First-principles data

Crystal, Symmetry, Theory, Result
InLi₂NaCl₆, "R3, No. 146", r2SCAN, In quadrupolar coupling magnitude 1.73 MHz; highest-frequency In NQR line 0.288 MHz
CrSrLi₃N₃, "R-3, No. 148", r2SCAN, Sr quadrupolar coupling magnitude 43.1 MHz; highest-frequency Sr NQR line 7.18 MHz; V_zz at the Cr nucleus 2.50 ×10²¹ V/m²; EFG asymmetry parameter η at the Cr site 0.00; Cr quadrupolar coupling magnitude 9.07 MHz; highest-frequency Cr NQR line 4.54 MHz
AuPdMg₂, "P4/mmm, No. 123", r2SCAN, Pd quadrupolar coupling magnitude 26.8 MHz; highest-frequency Pd NQR line 8.04 MHz
Sn₂Pd₄LaCa, "P-6m2, No. 187", r2SCAN, La quadrupolar coupling magnitude 45.7 MHz; highest-frequency La NQR line 9.80 MHz; V_zz at the Sn nucleus 16.3 ×10²¹ V/m²; EFG asymmetry parameter η at the Sn site 0.00